DFT results

With MACE-MPA-0 (machine-learned potential), we obtain for tantalum niobium tin oxide (TaNbSnO6) in C2 a S-wave velocity of the polycrystalline material of 2.567 km s⁻¹ and a Debye temperature (elastic) of 357.6 K.
Calculations on intermetallic Rh2CoAl3 in P4/mmm with DFT-r2SCAN yield a S-wave velocity of the polycrystalline material of 4.000 km s⁻¹ and a Debye temperature (elastic) of 567.9 K.
Calculations on Pd3Cu in Pmm2 with DFT-r2SCAN yield a S-wave velocity of the polycrystalline material of 2.026 km s⁻¹ and a Debye temperature (elastic) of 281.1 K.
Calculations on cadmium magnesium zinc sulfide (Cd2Mg3ZnS6) in P1 with DFT-r2SCAN yield a S-wave velocity of the polycrystalline material of 2.523 km s⁻¹ and a Debye temperature (elastic) of 297.0 K.